When B2Cd2O5 in P-1, #2 is calculated with DD-RSH-CAM with spin-orbit coupling, the offset of the lowest direct gap above the band gap calculated with DD-RSH-CAM is 0.03 eV.
We ran DD-RSH-CAM with spin-orbit coupling on KYP2O7 in Cmcm and found that its offset of the lowest direct gap above the band gap calculated with DD-RSH-CAM is 0.00 eV.